Calculated properties

Cu2As2Se5 (C2/m), T = 300 K | r²SCAN+rVV10 | median mean free path of heat-carrying phonons: 13 nm | median group velocity of heat-carrying phonons: 1.7 km s⁻¹ | median τ of heat-carrying phonons: 6.9 ps
Ba2MgSbAs (Cmc2_1), T = 300 K | r²SCAN+rVV10 | median mean free path of heat-carrying phonons: 27 nm | median group velocity of heat-carrying phonons: 1.7 km s⁻¹ | median τ of heat-carrying phonons: 14 ps
WMo3Se4S4 (P3m1), at 300 K | r²SCAN+rVV10 | median mean free path of heat-carrying phonons: 140 nm | median group velocity of heat-carrying phonons: 3.2 km s⁻¹ | median τ of heat-carrying phonons: 34 ps
elpasolite Rb2NaFeF6, T = 300 K | r²SCAN+U | median mean free path of heat-carrying phonons: 15 nm | median group velocity of heat-carrying phonons: 2.4 km s⁻¹ | median τ of heat-carrying phonons: 5.8 ps
buckhornite (Pb2BiAuTe2S3), T = 300 K | r²SCAN+rVV10 | median mean free path of heat-carrying phonons: 5.9 nm | median group velocity of heat-carrying phonons: 1.5 km s⁻¹ | median τ of heat-carrying phonons: 4.6 ps
M'-type ytterbium orthotantalate, T = 600 K | DFT-r2SCAN | median mean free path of heat-carrying phonons: 8.6 nm | median group velocity of heat-carrying phonons: 2.6 km s⁻¹ | median τ of heat-carrying phonons: 3.5 ps
CdGa2SnAs4 (I-42m), at 600 K | r²SCAN+rVV10 | median mean free path of heat-carrying phonons: 77 nm | median group velocity of heat-carrying phonons: 2.3 km s⁻¹ | median τ of heat-carrying phonons: 34 ps
Sr3Al3N5 (P-1), T = 600 K | DFT-r2SCAN | median mean free path of heat-carrying phonons: 37 nm | median group velocity of heat-carrying phonons: 3.4 km s⁻¹ | median τ of heat-carrying phonons: 8.0 ps
BeCN2 (I-42d), T = 600 K | DFT-r2SCAN | median mean free path of heat-carrying phonons: 14 nm | median group velocity of heat-carrying phonons: 4.3 km s⁻¹ | median τ of heat-carrying phonons: 3.0 ps
β-trilithium phosphate, T = 600 K | DFT-r2SCAN | median mean free path of heat-carrying phonons: 21 nm | median group velocity of heat-carrying phonons: 4.0 km s⁻¹ | median τ of heat-carrying phonons: 5.0 ps
Li4Ca3Si2N6 (C2/m), T = 300 K | DFT-r2SCAN | median mean free path of heat-carrying phonons: 13 nm | median group velocity of heat-carrying phonons: 3.8 km s⁻¹ | median τ of heat-carrying phonons: 3.0 ps
ordered Mg0.75Cd0.125Zn0.125O (P4/mmm), T = 300 K | DFT-r2SCAN | median mean free path of heat-carrying phonons: 48 nm | median group velocity of heat-carrying phonons: 4.4 km s⁻¹ | median τ of heat-carrying phonons: 8.7 ps
Y3O2F5 (Pnma), T = 300 K | DFT-r2SCAN | median mean free path of heat-carrying phonons: 14 nm | median group velocity of heat-carrying phonons: 2.8 km s⁻¹ | median τ of heat-carrying phonons: 4.9 ps
CaTaWO6 (P4_2nm), T = 600 K | r²SCAN+U | median mean free path of heat-carrying phonons: 15 nm | median group velocity of heat-carrying phonons: 2.9 km s⁻¹ | median τ of heat-carrying phonons: 4.1 ps
calcium zirconium sulfide (Pnma), T = 600 K | DFT-r2SCAN | median mean free path of heat-carrying phonons: 6.5 nm | median group velocity of heat-carrying phonons: 2.7 km s⁻¹ | median τ of heat-carrying phonons: 2.3 ps
HfTaVO6 (P42nm), at 300 K | r²SCAN+U | median mean free path of heat-carrying phonons: 48 nm | median group velocity of heat-carrying phonons: 3.0 km s⁻¹ | median τ of heat-carrying phonons: 12 ps
CuAs2O6 (C2/m), T = 300 K | DFT-r2SCAN | median mean free path of heat-carrying phonons: 39 nm | median group velocity of heat-carrying phonons: 3.9 km s⁻¹ | median τ of heat-carrying phonons: 9.7 ps
Nb3B2 (P4/mbm), T = 300 K | DFT-r2SCAN | median mean free path of heat-carrying phonons: 260 nm | median group velocity of heat-carrying phonons: 3.4 km s⁻¹ | median τ of heat-carrying phonons: 79 ps
wadsleyite (dimagnesium silicate) (Imma), T = 300 K | DFT-r2SCAN | median mean free path of heat-carrying phonons: 68 nm | median group velocity of heat-carrying phonons: 5.5 km s⁻¹ | median τ of heat-carrying phonons: 12 ps
Rb4Fe2O5 (C2/c), T = 300 K | r²SCAN+U | median mean free path of heat-carrying phonons: 5.2 nm | median group velocity of heat-carrying phonons: 1.9 km s⁻¹ | median τ of heat-carrying phonons: 2.8 ps
monoclinic chromium trichloride, T = 600 K | r²SCAN+U+rVV10 | median mean free path of heat-carrying phonons: 15 nm | median group velocity of heat-carrying phonons: 2.7 km s⁻¹ | median τ of heat-carrying phonons: 4.7 ps
BiMgIrO6 (P-31c), at 300 K | DFT-r2SCAN | median mean free path of heat-carrying phonons: 29 nm | median group velocity of heat-carrying phonons: 2.4 km s⁻¹ | median τ of heat-carrying phonons: 12 ps
BaSr5S6 (C2/m), T = 300 K | r²SCAN+rVV10 | median mean free path of heat-carrying phonons: 67 nm | median group velocity of heat-carrying phonons: 2.5 km s⁻¹ | median τ of heat-carrying phonons: 25 ps
sarcopside-type Co3(PO4)2 (P21/c), at 300 K | r²SCAN+U | median mean free path of heat-carrying phonons: 24 nm | median group velocity of heat-carrying phonons: 3.1 km s⁻¹ | median τ of heat-carrying phonons: 6.7 ps